Compound, Symmetry, Functional, Result
As2S5, Fdd2, r2SCAN, NLO coefficient d_powder 6.68 pm/V; d_max for E(2ω) ∥ E(ω) 11.9 pm/V; Miller's delta 0.079 pm/V
KCd(NO2)3, R3, r2SCAN, NLO coefficient d_powder 4.96 pm/V; d_max for E(2ω) ∥ E(ω) 7.63 pm/V; Miller's delta 0.981 pm/V
Zn4P6ON12, I-43m, r2SCAN, NLO coefficient d_powder 2.47 pm/V; d_max for E(2ω) ∥ E(ω) 3.38 pm/V; RI 2.035; Miller's delta 0.080 pm/V
Cs4SrSn3Se9, R3, r2SCAN, NLO coefficient d_powder 17.2 pm/V; d_max for E(2ω) ∥ E(ω) 28.7 pm/V; Miller's delta 0.288 pm/V
LaPdSbO6, P312, r2SCAN, NLO coefficient d_powder 7.72 pm/V; d_max for E(2ω) ∥ E(ω) 11.2 pm/V; Miller's delta 0.125 pm/V
ordered CdTe0.25Se0.75, P-43m, r2SCAN, NLO coefficient d_powder 35.1 pm/V; d_max for E(2ω) ∥ E(ω) 48.0 pm/V; RI 2.62; Miller's delta 0.174 pm/V
Sr4Al6WO16, I-43m, r2SCAN, NLO coefficient d_powder 0.18 pm/V; d_max for E(2ω) ∥ E(ω) 0.25 pm/V; RI 1.614; Miller's delta 0.044 pm/V
Bi2(CO3)3, I213, r2SCAN, NLO coefficient d_powder 1.44 pm/V; d_max for E(2ω) ∥ E(ω) 1.97 pm/V; RI 1.832; Miller's delta 0.110 pm/V